Task: estimate the r2SCAN result for tetragonal Sr-Y-Ir compound SrY2Ir2 (I4/mmm).
Answer: calculated band gap in the presence of spin-orbit coupling 0.00 eV

Q: What does HSE06 give for a complex of substitutional Zr on the Al site and H in an interstitial position (Zr_{Al}–H_{i}) in alpha-Al2O3 (R-3c)?
A: The (2+/0) thermodynamic transition level above the valence band edge is 4.26 eV, the (2+/0) thermodynamic transition level below the conduction band edge is 3.85 eV, the (0/-) thermodynamic transition level above the valence band edge is 6.98 eV, the (0/-) thermodynamic transition level below the conduction band edge is 1.13 eV, the (-/2-) thermodynamic transition level above the valence band edge is 8.00 eV and the (-/2-) thermodynamic transition level below the conduction band edge is 0.11 eV.

Task: estimate the r2SCAN+rVV10 result for orthorhombic FeSeS (Pbca).
Answer: average volume per atom 14.6 Å^3/atom

Task: estimate the PBEsol result for triclinic scandium lanthanum bismuth oxide Sc4La3BiO12 (P1).
Answer: harmonic mean of the directional hole effective masses 3.294 m_0, shear modulus (VRH average) 70.70 GPa, E_VRH 179.7 GPa, maximum zone-centre phonon frequency ω_max of the modelled cell 683.2 cm⁻¹, ScBiO3–ScLaO3 mixing energy (Cc endmembers as reference) 5.822 meV atom⁻¹ and Poisson's ratio (Hill) 0.271

Q: What does r2SCAN give for monoclinic Au-Al-Sn compound Au8Al2Sn (C2/m)?
A: The 5d-projected electron count per Au site in the occupied bands is 9.7, the occupied Au 5d band centre relative to EF is -5.06 eV, the 3p-projected electron count per Al site in the occupied bands is 2.5, the occupied Al 3p band centre relative to EF is -4.70 eV, the 5s-projected electron count per Sn site in the occupied bands is 1.7 and the occupied Sn 5s band centre relative to EF is -7.27 eV.

Task: estimate the r2SCAN+rVV10 result for TlAgCdTe3 (Cm).
Answer: magnetic moment per atom 0.00 μB per atom

Q: What does r2SCAN+rVV10 give for rhombohedral gallium tantalum niobium sulfide Ga2TaNb2S6 (R32)?
A: The average QTAIM atomic volume of Ga is 23.6 Å3, the average QTAIM atomic volume of Ta is 12.9 Å3, the average QTAIM atomic volume of Nb is 13.1 Å3 and the average QTAIM atomic volume of S is 22.8 Å3.

Q: What does r2SCAN give for perovskite LuGaO3 (Pnma) (at 300 K)?
A: The lattice thermal conductivity is 6.3 W/m-K, the κ_lat without phonon-isotope scattering is 6.3 W/m-K, the lattice thermal conductivity κL for 100 nm grains is 4.1 W/m-K, the lattice thermal diffusivity is 2.1 mm²/s, the CV is 3.04 MJ/(m³ K) and the specific-heat-weighted anharmonic phonon linewidth in percent of frequency is 2.3.

Task: estimate the r2SCAN result for monoclinic nickel iron germanide Ni2FeGe (P2_1/m).
Answer: orbital-resolved DOS at EF for Ni 3d (eV⁻¹ per Ni atom) 0.60, orbital-resolved DOS at EF for Fe 3d (eV⁻¹ per Fe atom) 0.77, orbital-resolved DOS at EF for Ge 4s (eV⁻¹ per Ge atom) 0.054 and orbital-resolved DOS at EF for Ge 4p (eV⁻¹ per Ge atom) 0.24

Task: estimate the MN15 result for Cu4Zr2Se3S3 (Cm).
Answer: calculated minimum direct energy gap 2.999 eV

Q: What does r2SCAN give for orthorhombic lithium cerium germanide LiCe4Ge4 (Pnma)?
A: The average volume per atom is 25.6 Å^3/atom.

Q: What does r2SCAN+rVV10 give for monoclinic C4H6MnN6O3 (P2_1/c) (remark: without LO-TO splitting)?
A: The top zone-centre optical mode is 3696 cm⁻¹.